r²SCAN predicts that VNiB3 [Cmcm, No. 63] has an elastic stiffness C44 of 166 GPa, an elastic stiffness C55 of 193 GPa and an elastic stiffness C66 of 162 GPa.

r²SCAN gives the (111) surface of MnSc2Se4 [Fd-3m] (ending in half a plane of Sc over Mn, from the bulk band edges) a surface electron affinity (EA) of 3.89 eV.

r²SCAN gives IrPTe [P213, No. 198] a mean on-site interatomic force constant (IFC) for Ir of 290 N/m, a mean on-site interatomic force constant (IFC) for P of 228 N/m and a mean on-site interatomic force constant (IFC) for Te of 246 N/m.

r²SCAN predicts that CuCdAlS3 [Cm, No. 8] has an elastic stiffness C11 of 125 GPa, an elastic stiffness C12 of 45.1 GPa, an elastic stiffness C13 of 58.2 GPa, an elastic stiffness C22 of 122 GPa, an elastic stiffness C23 of 57.6 GPa and an elastic stiffness C33 of 114 GPa.

r²SCAN gives W12SiB6 [Im-3, No. 204] a V_zz at the W nucleus of 9.79 ×10²¹ V/m², an electric field gradient asymmetry η at the tungsten nucleus of 0.64, a V_zz at the Si nucleus of 0.00 ×10²¹ V/m², a V_zz at the B nucleus of 0.66 ×10²¹ V/m², an electric field gradient asymmetry η at the boron nucleus of 0.10 and an unsigned quadrupole coupling constant (QCC) of B of 0.648 MHz.

HSE06 with spin–orbit coupling gives SrInAlTe4 [P4/nbm, No. 125] a Seebeck coefficient α at 900 K without doping of -465 μV K⁻¹.

r²SCAN gives Tl2Ta2(HP5O16)(PO4)2 [P21/m, No. 11] a computed direct band gap with SOC of 3.59 eV.

AK13 predicts that scheelite strontium tungstate [I41/a, No. 88] (+3% uniaxial strain along [110]) has a computed energy band gap of 4.97 eV.

r²SCAN predicts that interstitial ruthenium (Ru_i) diffusion in ordered zinc-blende SiGe (q=0, unpaired electrons: 2) (remark: The search reached its limit of time before it had tried every likely hop, so a lower path is likelier than usual) has an activation energy for 3D migration of 1.07 eV.

r²SCAN shifted to the HSE06 gap gives Ag6Cl5F [C2/m, No. 12] a computed blueshift of the absorption onset from the bandgap of 1.86 eV, a photon energy hν at the 10 per micron onset of direct absorption of 4.23 eV, a coefficient of direct absorption for 589 nm light of 0.00 per μm and a limiting efficiency of a 0.5-micrometre-thick solar cell based on the direct absorption spectrum of 1.0 %.

r²SCAN+rVV10 gives K4Sm3TbTe8 [R-3m] a CBM effective mass of 0.52 m_e.

r²SCAN+rVV10 predicts that Cd2ZnTe2Se [Cmc21, No. 36] has a closest Zn–Se contact distance of 2.45 Å, a closest Zn–Te contact distance of 2.64 Å and a closest Cd–Se contact distance of 2.65 Å.

LDA predicts that silver indium selenide [R-3m, No. 166] has an electronic DOS in a window of about ±0.4 eV centered on the Fermi energy of 0.365 states/eV per atom.

r²SCAN+rVV10 predicts that WHf3Te8 [P-6m2, No. 187] has a ΔE_f of -0.60 eV per atom.

r²SCAN gives the (112) surface of Y2AgAu3Al4 [P-4m2] (ending in AuAl over Y2AgAuAl2) a vertical relaxation of surface aluminum (negative towards the centre of the slab) of 0.01 Å and a vertical relaxation of surface gold (negative towards the centre of the slab) of -0.33 Å.

r²SCAN gives BaIn2GaSn [Imm2] an elastic stiffness C44 of 30.6 GPa, an elastic stiffness C55 of 22.7 GPa and an elastic stiffness C66 of 17.6 GPa.